Compound; Space group; Case; Theory; Remark; Result
Sr2Ca2Mg; I4/mmm; (110) surface, 8.8 Å film; PBEsol; -; work function Φ 2.7 eV
KGeF3; P2_1/m; -; r²SCAN+rVV10; -; E_form -2.7 eV per atom
Ir3RhCo4; R3m; -; r2SCAN; -; "density of states within about 0.2 eV of the Fermi energy 0.968 states/eV per atom; spin polarization near the Fermi level -30.21 %; largest local spin magnetic moment μ_spin 2.062 μB"
GaSiSe; R-3m; -; HSE06; -; calculated band gap 1.6 eV
beta-silicon nitride; P6_3/m; Pt atom occupying a Si lattice site (Pt_Si), growth conditions most conducive to defect formation; r²SCAN with HSE06 band edges; -; "formation energy at the VBM for charge state +2 6.39 eV; formation energy at the VBM for charge state +1 6.59 eV; formation energy at the VBM for charge state 0 7.75 eV; formation energy at the VBM for charge state -1 10.03 eV; formation energy at the VBM for charge state -2 13.42 eV; formation energy at the VBM for charge state -3 17.03 eV"
Pd8Pt2Ag; C2/m; -; r2SCAN; -; "magnetization 0.22 T; spin polarization ratio at the Fermi level -46 %"
Zr3Zn; Pm-3n; O at an interstitial site (O_i); r2SCAN; -; "binding energy of a single interstitial O atom 4.68 eV; volume change on inserting one O atom 11.8 Å3; net cell magnetic moment change ΔM for one added O atom 0.00 μB"
ordered Rb0.5Li0.5Cl; P4/nmm; -; PET-OMat-S (machine-learned potential); -; E_form -2.0 eV per atom
Ti2CuAl; Amm2; -; HSE06; -; wavenumber of the lowest-lying optical phonon at the Brillouin zone centre (negative if imaginary) 118.8 1/cm
ordered MgGa0.5Al1.5; R-3m; -; r2SCAN; -; "G-modulus 30.0 GPa; E 78.4 GPa; lateral contraction ratio ν 0.31; density 3.03 g/cm3; incompressibility K 68.0 GPa; universal anisotropy factor AU 0.09"
Li2LaIrH8; P-3; -; r2SCAN; -; "E_hull 7 meV/atom; cohesive energy (E_coh) 3.32 eV per atom; density 5.21 g/cm3; energy of formation including the spin-orbit interaction -0.576 eV per atom"
InTi3S6; P-3m1; -; r²SCAN+rVV10; -; "lightness (L*) 71; a* (CIELAB colour) -2; b* value 11; chroma C* 11"
C6H4CuN5; P-1; -; r²SCAN+rVV10; -; "effective mass of electrons in the layer plane 9.7 mₑ; electron density-of-states effective mass 8.2 mₑ; effective conduction band density of states (300 K) 5.9e+20 per cm³; E_CB2 − E_CB1 0.05 eV; hole effective mass 8.9 mₑ; hole eff. mass (in-plane) 6.1 mₑ"
YAuSe2; P-42_1m; -; r2SCAN; -; "Au–Se nearest-neighbor distance 2.70 Å; Y–Se nearest-neighbor distance 2.82 Å"
(101)-oriented Zr2Cu2Si2AsP surface; P4mm; As-terminated, with CuSi beneath; r2SCAN; -; work function Φ 5.0 eV
Y2O3; Ia-3; Zn migration by the vacancy mechanism, bixbyite, on Y's site, paired with a vacancy of Y, charge -4; r2SCAN; The guest and the vacancy have formal charges of one sign, so they may repel, and be kept together only by the definition; migration barrier for 3D diffusion 2.35 eV
PdCu2AgAu; C2/m; -; r2SCAN; -; "Pd 4d PDOS at EF (states/eV/Pd atom) 0.29; Cu 3d PDOS at EF (states/eV/Cu atom) 0.099; Ag 4d PDOS at EF (states/eV/Ag atom) 0.049; Au 5d PDOS at EF (states/eV/Au atom) 0.079"
(001)-oriented MgY6Ru5 surface; Immm; 21.6 Å thick layer; PBEsol; -; work function Φ 3.5 eV
HgCdAsBr; Pmma; -; r²SCAN+rVV10; -; E_form -0.4 eV per atom
ordered Zr3In0.5Ga0.5; P4/mmm; -; r2SCAN; -; "G-modulus 54.7 GPa; E 139 GPa; lateral contraction ratio ν 0.27; density 7.10 g/cm3; incompressibility K 102 GPa; universal anisotropy factor AU 0.76"
Mg5Ag; P4/mmm; -; r2SCAN; -; "main component Vzz of the EFG tensor at Ag 1.69 ×10²¹ V/m²; EFG asymmetry parameter η at the Ag site 0.00"
GaSi2AsTe6; R3; -; HSE06; -; calculated band gap 0.8 eV
FePO; P2_1/c; -; r2SCAN; -; "density of states within about 0.4 eV of the Fermi energy 0.172 states/eV per atom; spin polarization near the Fermi level -98.10 %; largest local spin magnetic moment μ_spin 1.075 μB"
Rb2KTlBr4; P2/m; -; LDA; -; static dielectric constant 7
Ca3Ag4In; P4/mmm; -; r2SCAN; -; "plasma frequency 4.74 eV; square root of the mean-square Fermi velocity 6.42 ×10⁵ m/s; interconnect figure of merit ρλ 14.8 ×10⁻¹⁶ Ω m²; min. plasma freq. 4.49 eV; plasma frequency along the direction where it is highest 5.20 eV; resistivity × MFP along the best axis 11.5 ×10⁻¹⁶ Ω m²"
Zr4Fe7Si6; Im-3m; -; r2SCAN; -; bulk modulus 141 GPa
RbZnBe3F9; P-6c2; electrons; HSE06 + SOC; -; "thermopower S with 1e+18 carriers/cm³ at 900 K -574 uV/K; thermopower S with 1e+19 carriers/cm³ at 900 K -376 uV/K; thermopower S with 1e+20 carriers/cm³ at 900 K -190 uV/K"
Ag3Au2In2; C2/m; -; r2SCAN; -; calculated band gap 0.0 eV
Ti2N2O; Cmc2_1; -; HSE06+BSE; -; real part of the complex refractive index at 589 nm with excitonic effects 2.622
TiNb2S6; C2/m; -; r²SCAN+rVV10; -; "lightness (L*) 68; a* (CIELAB colour) -1; b* value 20; chroma C* 20"
C10H5BrCl2N2; P2_1; -; r²SCAN+rVV10 shifted to the HSE06 gap; -; "long-wavelength refractive index 1.84; high-frequency dielectric constant ε∞ 3.38; optical constant n at 589 nm 1.89; long-wavelength refractive-index anisotropy 0.181; optical birefringence at 589 nm 0.200; Abbe number Vd 23"
CoMn5O12; C2/m; -; r²SCAN+U+rVV10; -; "RMS atomic displacement (Co, a axis, 298 K) 0.053 Å; rms vibrational amplitude of Co in the b direction at 298 K 0.053 Å; 298 K rms displacement ⟨u_c²⟩^(1/2) of cobalt atoms 0.085 Å; RMS atomic displacement (Mn, a axis, 298 K) 0.053 Å; rms vibrational amplitude of Mn in the b direction at 298 K 0.053 Å; 298 K rms displacement ⟨u_c²⟩^(1/2) of manganese atoms 0.087 Å"